We ran HISS on NiCd2Zn3O6 (R3, No. 146) and found that its magnetic moment is 0.2 μB per atom.
When AuCuIn2Te4 (C2, No. 5) is calculated with DFT (LDA), the calculated band-gap energy is 0.0 eV.
When n-type carriers in RbLi(NH2)2 (Pnma, No. 62) is calculated with r²SCAN with spin–orbit coupling, the thermopower S with 1e+18 carriers/cm³ at 300 K is -400 μV K⁻¹, the thermopower S with 1e+19 carriers/cm³ at 300 K is -209 μV K⁻¹ and the thermopower S with 1e+20 carriers/cm³ at 300 K is -68 μV K⁻¹.
When BaGaSbS4 (P21/m, No. 11) is calculated with r²SCAN+rVV10, the effective electron mass in the b direction is 0.71 m₀, the me* at 2° from [101] is 1.0 m₀ and the me* at 9° from [10−1] is 6.5 m₀.
We ran r²SCAN+rVV10 on amorphous Si60La24B16 oxynitride with 45% N (remark: a learned potential made the glass) and found that its vibrational specific heat (harmonic, T = 100 K) is 0.189 J/(g K), its vibrational specific heat (harmonic, T = 150 K) is 0.290 J/(g K), its vibrational specific heat (harmonic, T = 200 K) is 0.376 J/(g K), its vibrational specific heat (harmonic, T = 250 K) is 0.449 J/(g K), its vibrational specific heat (harmonic, T = 300 K) is 0.510 J/(g K) and its vibrational specific heat (harmonic, T = 400 K) is 0.601 J/(g K).
When a Cl_O center (1-fold site) in SrFeCr2O8 (P-3, No. 147) (1 out of 24) is calculated with r²SCAN+rVV10 (remark: doubtful: it includes the strain energy of another functional's geometry), the ΔE_sub is 0.8 eV.
When V3RhIr2 (P4/mmm) is calculated with DFT-r2SCAN, the formation energy from the elements is -0.5 eV atom⁻¹.
When Ca4Se3S (P4/mmm, No. 123) is calculated with r²SCAN with spin–orbit coupling, the valence-band ΔSO is 0.35 eV, the spin-orbit-induced spin splitting in the valence band is 0.00 meV, the valence-band spin-splitting coefficient α is 0.00 eV Å, the conduction-band spin splitting Δc is 0.00 meV and the linear spin-splitting coefficient of the conduction band is 0.00 eV Å.
We ran r²SCAN+rVV10 on Cs2Mg3SiAs4 (C222, No. 21) and found that its energy above the convex hull is 0.0 meV per atom, its cohesive energy is 3.14 eV atom⁻¹ and its density ρ is 3.96 g/cm3.
We ran r²SCAN+rVV10 on the (20-21) surface of MoTc (P-3m1) and found that its surface energy σ is 3.4 J m⁻².
When InSb2S4F (C2/m, No. 12) is calculated with r²SCAN+rVV10, the energy above the convex hull is 52 meV per atom, the cohesive energy is 3.47 eV atom⁻¹, the density ρ is 4.61 g/cm3 and the spin-orbit-corrected formation energy per atom is -0.779 eV atom⁻¹.
When n-type carriers in BaZnCr2O8 (R-3, No. 148) is calculated with r²SCAN with spin–orbit coupling (remark: The electrons are so heavy that they may hop rather than move in bands, which the calculation assumes), the highest power factor normalised by the relaxation time at 300 K is 12 ×10¹⁰ W/(m K² s), the highest power factor normalised by the relaxation time at 600 K is 14 ×10¹⁰ W/(m K² s) and the highest power factor normalised by the relaxation time at 900 K is 12 ×10¹⁰ W/(m K² s).
When Al6WO12 (R-3) is calculated with DFT-r2SCAN, the high-frequency dielectric constant is 3.85, the frequency of the lowest Γ-point optical mode is 197 cm^-1 and the highest zone-centre phonon wavenumber with the longitudinal-optical (LO) correction is 896 cm^-1.
We ran DFT-r2SCAN on K2ZnSb(SH)S3 (P-1, No. 2) and found that its Vzz(Zn) is 1.96 ×10²¹ V/m², its ηQ(Zn) is 0.08, its magnitude of the Zn quadrupole coupling constant is 5.79 MHz, its highest pure quadrupole resonance frequency of zinc is 1.74 MHz, its Vzz(Sb) is -28.2 ×10²¹ V/m² and its ηQ(Sb) is 0.03.
We ran vdW-DF-cx on InAlP2 (I-42d, No. 122) and found that its formation energy from the elements is -0.4 eV atom⁻¹.
When SrRhSb (Pnma, No. 62) is calculated with DFT-r2SCAN, the formation energy from the elements is -0.8 eV atom⁻¹.
We ran r²SCAN+rVV10 on the Chevrel-phase Mo3Te4(10-11)/orthorhombic AlInN2(010) [wurtzite (10-10)] interface and found that its shortest interatomic distance across the interface is 2.15 Å and its interface dipole potential step ΔV is 0.485 eV.
We ran DFT-r2SCAN on ZrIr4Zn2Ge (P4/mmm) and found that its Im ε_inter at ħω = 0.5 eV is 44, its Im ε_inter at ħω = 0.75 eV is 58, its Im ε_inter at ħω = 1 eV is 33, its Im ε_inter at ħω = 1.25 eV is 25, its Im ε_inter at ħω = 1.5 eV is 25 and its Im ε_inter at ħω = 2 eV is 17.
When YIr2Al10 (Cmcm) is calculated with DFT-r2SCAN, the real part of the dielectric function at 633 nm is 7.9 and the optical dielectric constant (imaginary part, 633 nm) is 32.
When alpha-Li5AlO4 is calculated with DFT-r2SCAN, the Vzz(Al) is -1.33 ×10²¹ V/m², the ηQ(Al) is 0.41, the magnitude of the Al quadrupole coupling constant is 4.72 MHz and the highest pure quadrupole resonance frequency of aluminum is 1.37 MHz.
When NiAl7W12O48 (P1, No. 1) is calculated with DFT-r2SCAN, the atomic volume is 15 Å³ per atom.
We ran DFT-r2SCAN on Pd3Ga2S2 (R-3m, No. 166) and found that its Im ε_inter at ħω = 0.5 eV is 96, its Im ε_inter at ħω = 0.75 eV is 42, its Im ε_inter at ħω = 1 eV is 22, its Im ε_inter at ħω = 1.25 eV is 20, its Im ε_inter at ħω = 1.5 eV is 15 and its Im ε_inter at ħω = 2 eV is 9.6.
When Cu2Cd2O5 (P42/m, No. 84) is calculated with DFT-r2SCAN, the formation energy from the elements is -0.8 eV atom⁻¹.
We ran r²SCAN+rVV10 on CsTlHg2Cl6 (C2/c, No. 15) and found that its Cs 5p electron count per atom (filled states) is 6.0, its cesium 5p band centre (filled states only, valence band top at zero) is -6.58 eV, its Tl 6s electron count per atom (filled states) is 1.9, its thallium 6s band centre (filled states only, valence band top at zero) is -3.12 eV, its Tl 6p electron count per atom (filled states) is 0.8 and its Hg 5d electron count per atom (filled states) is 9.9.
We ran r²SCAN+rVV10 on GdSbTe (P4/nmm, No. 129) and found that its cohesive energy is 4.51 eV atom⁻¹, its density ρ is 7.95 g/cm3 and its spin-orbit-corrected formation energy per atom is -1.316 eV atom⁻¹.
We ran rev-vdW-DF2 on LiGeBiTe3 (P3m1, No. 156) and found that its atomic volume is 30 Å³ per atom.
We ran DFT-r2SCAN on Sc4CAs (C2/c, No. 15) and found that its As 4p electron count per atom (filled states) is 4.1 and its band center ε_4p − EF of occupied As states is -3.58 eV.
We ran DFT-r2SCAN on TmAcNpO6 (P-31c, No. 163) and found that its electron band mass is 32.00 m₀.
We ran r²SCAN with HSE06 band edges on a Pm_Cd center in Rb2Cd(SeO3)2 (R-3m, No. 166) (under the most favorable growth conditions for the defect) and found that its defect formation energy ΔHD,q (q = +1, EF = EV) is -2.10 eV and its defect formation energy ΔHD,q (q = -1, EF = EV) is 6.55 eV.
When CsLaTe2 (R-3m, No. 166) is calculated with DFT-HSE06, the calculated band-gap energy is 2.2 eV.
We ran HSE06 with spin–orbit coupling on Cu2ZnGeTe3S (Cm, No. 8) and found that its electron band mass is 0.26 m₀.
When Cs2GeClBr3 (Immm) is calculated with DFT-PBEsol, the electron band mass is 0.17 m₀.